| Crystal | Symmetry | System | Method | Remark | Result |
|---|---|---|---|---|---|
| AlCu<sub>4</sub>Si | #63 | - | r²SCAN | - | average QTAIM atomic volume of Cu 13.4 Å³; average QTAIM atomic volume of Al 9.3 Å³; average QTAIM atomic volume of Si 13.7 Å³ |
| ScSnF7 | P21/c | - | r²SCAN | - | calculated min. direct gap 6.22 eV; calculated band gap with SOC 6.22 eV |
| B-Ta2O5 | C2/c | (100) surface | r²SCAN | - | adsorption energy of intact CH<sub>4</sub> (r²SCAN) -0.14 eV |
| Sc4GaS2 | Cmcm | - | r²SCAN | - | V<sub>zz</sub> at the Ga nucleus 2.91 ×10²¹ V/m²; (V<sub>xx</sub> − V<sub>yy</sub>)/V<sub>zz</sub> at the Ga site 0.75; abs(C<sub>Q</sub>) for Ga 12.0 MHz; highest-frequency Ga NQR line 6.55 MHz; V<sub>zz</sub> at the S nucleus -0.93 ×10²¹ V/m²; (V<sub>xx</sub> − V<sub>yy</sub>)/V<sub>zz</sub> at the S site 0.49 |
| InSc<sub>2</sub>S | #166 | - | HSE06 | - | DOS within ~0.4 eV of E<sub>F</sub> 0.375 states/eV per atom |
| C6H2CaO4S | Pbcm | - | r²SCAN+rVV10 | - | abs(C<sub>Q</sub>) for H 0.202 MHz; highest-frequency H NQR line 0.154 MHz; V<sub>zz</sub> at the S nucleus 15.5 ×10²¹ V/m²; (V<sub>xx</sub> − V<sub>yy</sub>)/V<sub>zz</sub> at the S site 0.36; abs(C<sub>Q</sub>) for S 26.0 MHz; highest-frequency S NQR line 13.3 MHz |
| high-temperature cubic potassium chlorate(VII) | - | - | r²SCAN | - | density of states effective mass for electrons 0.62 m_e; CB effective density of states at 300 K 1.2e+19 per cm³; CB1–CB2 separation 1.65 eV; effective mass (holes) 3.7 m_e; density of states effective mass of holes 17 m_e; 300 K effective density of valence-band states N<sub>V</sub> 1.7e+21 per cm³ |
| CdHgMg<sub>2</sub>Te<sub>4</sub> | #156 | - | PBEsol | - | elastic tensor component C<sub>33</sub> 62.61 GPa; elastic tensor component C<sub>44</sub> 10.14 GPa; ν<sub>H</sub> 0.358; polycrystalline longitudinal elastic wave velocity v<sub>l</sub> 3.209 km/s; transverse sound velocity v<sub>t</sub> of the polycrystalline aggregate 1.510 km/s; elastic-constant Debye temperature T<sub>D</sub> 156.2 K |
| B2 GaCo | #221 | - | PBEsol | - | density 9.33 g cm⁻³; energy relative to competing phases -13 meV atom⁻¹; total DOS at the Fermi energy 0.61 per eV per atom |
| AuRhMg<sub>2</sub> | #225 | (110) surface, 4.5 Å film | PBEsol | - | surface formation energy 1.21 J/m² |
| Mn<sub>2</sub>CuCsCl<sub>8</sub> | #147 | - | r²SCAN+U+rVV10 | - | m<sub>h</sub> (∥ ab) 2.7 m_e; hole mass parallel to the c-axis 4.5 m_e |
| AgInTeSe | Cc | - | r²SCAN and r²SCAN+rVV10 | - | ε(0) 11.9 |
| G-phase Co<sub>16</sub>Hf<sub>6</sub>Si<sub>7</sub> | - | - | r²SCAN | - | phonon contribution to the Helmholtz free energy (T = 50 K) 44 meV atom⁻¹; phonon contribution to the Helmholtz free energy (T = 100 K) 42 meV atom⁻¹; phonon contribution to the Helmholtz free energy (T = 200 K) 30 meV atom⁻¹; phonon contribution to the Helmholtz free energy (T = 298 K) 8 meV atom⁻¹; phonon contribution to the Helmholtz free energy (T = 600 K) -100 meV atom⁻¹; phonon contribution to the Helmholtz free energy (T = 1000 K) -301 meV atom⁻¹ |
| AuCuF<sub>6</sub> | #14 | - | r²SCAN | - | hole effective mass along the a axis 0.32 m_e; hole effective mass along the b axis 0.73 m_e; effective mass of holes along c* 1.3 m_e |
| Mo<sub>2</sub>TiWS<sub>8</sub> | #44 | neutral Ti-on-Mo antisite defect (Ti<sub>Mo</sub>), 24-atom cell | rVV10 | - | DOS within ~0.4 eV of E<sub>F</sub> 0.544 states/eV per atom |
| Sc2HfZn3 | P-3m1 | - | r²SCAN | - | resistivity × MFP, worst axis 19.1 ×10⁻¹⁶ Ω m² |
| Sr<sub>2</sub>FeCO<sub>3</sub>F<sub>5</sub> | #14 | - | r²SCAN+U shifted to the HSE06 gap | - | optical absorption edge at 1 μm⁻¹ (direct transitions only) 4.31 eV; calculated absorption onset energy minus bandgap 0.26 eV; optical absorption edge at 10 μm⁻¹ (direct transitions only) 5.31 eV; absorption coefficient at 589 nm from direct transitions 0.00 per μm; ideal solar cell efficiency for a 0.5 μm thick absorber with direct absorption only 0.0 % |
| NiCrTiS4 | Imma | - | r²SCAN | - | resistivity × MFP, worst axis 175 ×10⁻¹⁶ Ω m²; current spin polarisation P 72 % |
| AuSiP | R3m | - | QSGW with the vertex | - | QP energy gap at the vertex-corrected QSGW level 1.59 eV; vertex-corrected QSGW direct band gap 2.01 eV |
| CdNiCoMn | #216 | - | PBEsol | - | lowest optical phonon frequency at Γ (imaginary shown as negative) 187.8 1/cm |
| Ga<sub>2</sub>Au<sub>3</sub>Sr | #12 | - | r²SCAN | - | E<sub>form</sub> -0.55 eV per atom |
| NbTaN | #164 | - | PBEsol | without LO-TO splitting | maximum zone-center phonon frequency (no LO-TO splitting) 579 1/cm |
| AuPd<sub>2</sub>AgF<sub>8</sub> | #2 | - | r²SCAN+rVV10 | - | dE_g/dP -29.8 meV/GPa; calculated derivative of the band gap with respect to ln V 1.52 eV; calculated change in the smallest direct energy gap per unit volumetric strain 1.22 eV; d ln μ/d ln V of the magnetic moment μ 0.43; bulk modulus of elasticity 51.1 GPa |
| Au<sub>2</sub>Ag<sub>4</sub>Ba<sub>3</sub> | #12 | - | r²SCAN | - | per-atom electron population of the occupied Ba(5p) states 6.0; centre of gravity of the occupied Ba 5p states with respect to the Fermi energy -14.20 eV; per-atom electron population of the occupied Ag(4d) states 9.9; centre of gravity of the occupied Ag 4d states with respect to the Fermi energy -4.96 eV; per-atom electron population of the occupied Au(5d) states 9.9; centre of gravity of the occupied Au 5d states with respect to the Fermi energy -4.48 eV |
| Cu<sub>3</sub>TlS<sub>2</sub> | #12 | - | r²SCAN | - | average nearest-neighbor distance around S (CN = 4) 2.308 Å |
| MnFr<sub>2</sub>I<sub>6</sub> | #225 | - | r²SCAN | - | E<sub>form</sub> -1.22 eV per atom |
| Ga<sub>3</sub>Ru<sub>2</sub>Sr | #63 | - | r²SCAN | - | C<sub>11</sub> 125 GPa; C<sub>12</sub> 71.7 GPa; C<sub>13</sub> 61.7 GPa; C<sub>22</sub> 158 GPa; C<sub>23</sub> 111 GPa; C<sub>33</sub> 174 GPa |
| Pb<sub>3</sub>Ca | #221 | p-type carriers | HSE06 with spin–orbit coupling | - | maximum PF/τ at 300 K 0.27 ×10¹⁰ W/(m K² s); maximum PF/τ at 600 K 2.4 ×10¹⁰ W/(m K² s); maximum PF/τ at 900 K 3.1 ×10¹⁰ W/(m K² s) |
| Sc3Ni8Sn | P3m1 | - | r²SCAN | - | per-atom electron population of the occupied Sn(5p) states 3.1; centre of gravity of the occupied Sn 5p states with respect to the Fermi energy -4.15 eV |
| YIrSi3 | I4mm | - | r²SCAN | - | unscreened Drude plasma frequency ħω_p 4.20 eV; lowest plasmon excitation energy 18.65 eV; fraction of incident sunlight absorbed by an opaque specimen 44 %; daylight transmittance of a 10 nm film 21 %; hyperbolic spectral bandwidth Δ(ħω) 0.00 eV; mean interband ε″ (800–2500 nm) 27 |
| C<sub>21</sub>H<sub>44</sub>LiN<sub>3</sub>Si<sub>2</sub> | #1 | - | r²SCAN with spin–orbit coupling | - | valence-band spin splitting Δ<sub>v</sub> 0.00 meV; spin splitting of the conduction band 0.00 meV |
| Cu<sub>3</sub>Na<sub>3</sub>As<sub>2</sub> | #166 | - | r²SCAN | - | distance to the convex hull 0.0 meV atom⁻¹; cohesive energy per atom 2.96 eV per atom; density 4.40 g cm⁻³ |